First-principles data

| Compound | Space group | Method | Result |
|---|---|---|---|
| RbNa₂SbO₄ | I4̄2m, no. 121 | HISS | calculated Eg (direct) 5.388 eV |
| Sr₃Rh₄Zn₂ | C2/m, no. 12 | DFT-r2SCAN | magnetic moment per atom 0.0 Bohr magnetons per atom |